Crystal, Space group, Functional, Visible transmittance T_vis at a film thickness of 10 nm [%], Spectral width of the hyperbolic regime [eV], "Mean ε2 over 800–2500 nm (interband only, no Drude term)"
Mg3InTe4, I-42m, r²SCAN+rVV10, 71, 0.47, 0.32
Sr-Ir-Zn compound Sr6IrZn, C2/m, r²SCAN+rVV10, 50, 0.00, 29